DFT results

Compound & Space group & Functional & Result \\
\hline
Pd2MoO6 & P42/mnm & r2SCAN & electron density of states mass 1.4 m_e; effective density of conduction states at 300 K 4.3e+19 per cm³; distance to the next conduction band of its spin 0.20 eV; hole mass 2.1 m_e; hole density of states mass 7.2 m_e; effective density of valence states at 300 K 4.9e+20 per cm³ \\
Ca$_6$VO$_8$ & I4/mmm & r2SCAN+U & electron density of states mass 3.8 m_e; effective density of conduction states at 300 K 1.8e+20 per cm³; distance to the next conduction band of its spin 0.01 eV; distance to the conduction bottom of the other spin 0.65 eV; hole mass 4.1 m_e; hole density of states mass 2.4 m_e \\
Ca$_2$ZrTiSi$_2$O$_{10}$ & P$\bar{1}$ & r2SCAN & electron density of states mass 11 m_e; effective density of conduction states at 300 K 8.9e+20 per cm³; distance to the next conduction band 0.33 eV; hole mass 3.5 m_e; hole density of states mass 5.2 m_e; effective density of valence states at 300 K 3e+20 per cm³ \\
BaAgAlF6 & P312 & r2SCAN & electron density of states mass 0.63 m_e; effective density of conduction states at 300 K 1.2e+19 per cm³; distance to the next conduction band 2.67 eV; hole mass 41 m_e; hole density of states mass 34 m_e; effective density of valence states at 300 K 5e+21 per cm³ \\